Computed values

cubic AlN in F-43m; MS2; unit cell volume (Z = 4): 83.10 Å³
Ti2CaSrN4 in P4mm; HSE06 hybrid DFT; unit cell volume: 111.1 Å³; number of formula units Z: 1; volume per atom: 13.89 Å³
Bi4Pt3NiLa4 in P-43m; r2SCAN meta-GGA; unit cell volume (12 atoms): 326.7 Å³
Zr2CSb in P63/mmc; r2SCAN meta-GGA; unit cell volume (8 atoms): 144.2 Å³